DFT results

crystal  space group  theory  result
Al$_{16}$LiS$_{16}$Te$_8$  Cm, #8  r2SCAN  theoretical density 3.15 g/cm3; decomposition energy ΔE$_d$ (compound minus competing phases) 44 meV atom⁻¹; E$_{coh}$ 4.04 eV per atom
Pa$_3$Si  Pm$\bar{3}$n, #223  r2SCAN  theoretical density 12.74 g/cm3; decomposition energy ΔE$_d$ (compound minus competing phases) 320 meV atom⁻¹; E$_{coh}$ 5.95 eV per atom; DOS at E$_F$ 1.80 per eV per atom
Ag$_2$Se$_3$Si  Imm2, #44  r2SCAN  theoretical density 5.39 g/cm3; decomposition energy ΔE$_d$ (compound minus competing phases) 63 meV atom⁻¹; E$_{coh}$ 3.29 eV per atom
Cu$_3$SeTe$_3$V  R3m, #160  r2SCAN  theoretical density 5.91 g/cm3; decomposition energy ΔE$_d$ (compound minus competing phases) 2 meV atom⁻¹; E$_{coh}$ 3.58 eV per atom